Ca3GeSe3S (I-4, No. 82)
functional: r²SCAN+rVV10
volume of the conventional unit cell (64 atoms): 1596 Å³
volume per atom: 24.94 Å³

Ga5NAs4 (R3m, No. 160)
functional: LDA
cell volume V (hexagonal axes): 606.7 Å³
number of atoms in the cell: 30

ordered GaSe0.75S0.25 (Cm, No. 8)
functional: rVV10
unit cell volume (16 atoms): 396.9 Å³
volume per atom: 24.81 Å³

Mn5Fe (Cm, No. 8)
functional: PET-OMat-S (machine-learned potential)
volume of the conventional unit cell (Z = 2): 127.5 Å³
volume per atom: 10.63 Å³

Ba2AuAs (Fm-3m, No. 225)
functional: r²SCAN
volume of the unit cell: 508.8 Å³
number of formula units Z: 4

SrCuN (Cmcm, No. 63)
functional: r²SCAN+rVV10
cell volume: 228.5 Å³
number of formula units Z: 4

ZrRh2Ga (I4/mmm, No. 139)
functional: GGA-PBEsol
unit cell volume: 121.9 Å³
number of atoms in the cell: 8

MgSbF5 (P21/c, No. 14)
functional: r²SCAN
conventional cell volume (28 atoms): 383.6 Å³
volume per atom: 13.70 Å³

rock-salt MgSe (Fm-3m)
functional: r²SCANh
unit cell volume: 163.2 Å³
number of formula units Z: 4

PdCu4 (I4/m)
functional: EAM (force field)
conventional cell volume (10 atoms): 125.1 Å³

Hf2SnSiO8 (I-4m2, No. 119)
functional: r²SCAN
unit cell volume: 284.4 Å³
number of formula units Z: 2

Ta2NbC2 (C2/c)
functional: GGA-PBEsol
conventional cell volume: 254.7 Å³
number of formula units Z: 4
volume per atom: 12.74 Å³

BaRhCu2Al2 (P4/nmm, No. 129)
functional: r²SCAN
cell volume: 254.9 Å³
number of atoms in the cell: 12
volume per atom: 21.24 Å³

HfZrTiO6 (Imm2)
functional: GGA-PBEsol
volume of the unit cell (18 atoms): 183.4 Å³

SrCa2 (Fd-3m, No. 227)
functional: r²SCAN
unit cell volume (24 atoms): 1187 Å³

Sc2SnO4 (P21/c, No. 14)
functional: r²SCAN+rVV10
volume of the unit cell (Z = 4): 393.1 Å³

Hf2NiSi2 (C2/m, No. 12)
functional: PET-OMat-S (machine-learned potential)
cell volume V: 312.6 Å³
number of formula units Z: 4

V4CoNi3Si4 (Pmm2, No. 25)
functional: HSE06
cell volume V (12 atoms): 158.6 Å³

Mg5O3(TeO3)2 (P1)
functional: r²SCAN+rVV10
volume of the unit cell (16 atoms): 209.4 Å³

In2GaBP4 (Pmm2, No. 25)
functional: PET-OMAD-S (machine-learned potential)
conventional cell volume: 160.2 Å³
number of atoms in the cell: 8

YNbIr2Sb2 (Pmn21, No. 31)
functional: HSE06
volume of the conventional unit cell (12 atoms): 254.0 Å³

Cs3KAu4 (Pm-3m)
functional: r²SCAN
unit cell volume: 366.6 Å³
number of atoms in the cell: 8

Mg2YSi2 (P4/mmm, No. 123)
functional: r²SCAN
volume of the conventional unit cell: 100.7 Å³
number of formula units Z: 1

Mg8Hg3MoS12 (P1)
functional: r²SCAN
volume of the conventional unit cell: 561.1 Å³
number of formula units Z: 1

InGa2P3 (I-4m2, No. 119)
functional: r²SCAN
unit cell volume (Z = 2): 263.7 Å³

titanium aluminide (TiAl) (P63/mmc, No. 194)
functional: r²SCAN
conventional cell volume: 66.33 Å³
number of atoms in the cell: 4
volume per atom: 16.58 Å³

B2 AlCo (Pm-3m)
functional: SCAN
unit-cell volume (2 atoms): 22.19 Å³

HfPd2Cu (P4/mmm, No. 123)
functional: LDA
volume of the unit cell: 58.61 Å³
number of atoms in the cell: 4

Mg2CuAgAl2 (C2/m, No. 12)
functional: GGA-PBEsol
volume of the unit cell (12 atoms): 200.2 Å³
volume per atom: 16.68 Å³

C34H54S2 (P-1)
functional: HSE06+D3
unit-cell volume: 737.0 Å³
number of atoms in the cell: 90

Nb5Si3 (P63/mcm)
functional: GGA-PBE
unit cell volume (16 atoms): 261.8 Å³

PtTe (P42/mmc, No. 131)
functional: WC
unit cell volume (4 atoms): 105.9 Å³